According to HSE06, on the structure from r2SCAN, ZrNb$_3$O$_6$ (R$\bar{3}$, rhombohedral) has a high-frequency dielectric constant (HSE06) of 5.81.